DFT results

At the r²SCAN+rVV10 level, Sr3AsN (space group No. 62) shows an isochoric specific heat at 298 K of 0.332 J/(g K).